Calculated properties

| crystal | symmetry | method | resistivity ρ at 300 K [μΩ·cm] |
|---|---|---|---|
| Co2YB2 | I4/mmm, #139 | PBEsol | 11 |
| Zr2HfN3 | P-3m1, #164 | r2SCAN | 17 |